Computed values

Q: What does r2SCAN give for Ni$_{4}$Ta (I4/m)?
A: The lowest optical phonon at the zone centre (negative if imaginary) is 167.4 cm⁻¹.

Task: estimate the r2SCAN result for zeolite Li-A(BW) (LiAlSiO$_{4}$·H$_{2}$O).
Answer: electron density of states mass 0.52 m_e, effective density of conduction states at 300 K 9.3e+18 per cm³, distance to the next conduction band 1.29 eV, hole mass 7.6 m_e, hole density of states mass 11 m_e and effective density of valence states at 300 K 8.8e+20 per cm³

Q: What does r2SCAN+DMFT at 600 K with a fixed double counting, paramagnetic give for BaCuTiTe3 (Cmcm) (double counting: fixed, bands: r2scan, kelvin: 600)?
A: The paramagnet's gap by DMFT is 0.0 eV, the paramagnet's largest lasting local moment along one axis by DMFT is 1.03 μB and the largest instantaneous local moment along one axis by DMFT is 1.62 μB.

Q: What does PBEsol+SOC give for Lu$_{8}$AsP$_{3}$Sb$_{4}$ (I4/mmm) (on the lattice of Sc8AsP3Sb4)?
A: The calculated band gap is 0.00 eV.